Computed values

EuPSe$_{3}$ [P2$_{1}$/c] | r2SCAN | mass per unit volume: 5.26 g/cm³ | energy relative to competing phases: -107 meV/atom | E$_{coh}$: 3.74 eV/atom
Y$_{2}$O$_{3}$ [R$\bar{3}$c] | PBE | mass per unit volume: 5.07 g/cm³ | E$_{coh}$: 7.07 eV/atom [observed: Y2O3 (Ia-3): density = 5.01 g/cm³ (theoretical density), cohesive energy = 7.257 eV per atom (heats of formation)]